HSE06 run on LaKSe2 (space group R-3m) finished: calculated minimum vertical band gap = 3.454 eV
mBJ run on ScGaAl2N4 (space group Pm), -1.5% biaxial strain in the (100) plane finished: calculated minimum vertical band gap = 4.534 eV